Calculated properties

Q: What does r²SCAN give for RbCoC4O4 in C2/c?
A: The B/G is 2.70, the longitudinal sound velocity is 2.64 km/s, the transverse elastic wave velocity vt is 1.32 km/s, the mean acoustic wave velocity is 1.48 km/s, the Debye temp. is 165 K and the minimum phonon thermal conductivity is 0.41 W m⁻¹ K⁻¹.

Task: estimate the r²SCAN result for intermetallic YZrPt in Pnma.
Answer: DOS(EF) 0.78 per eV per atom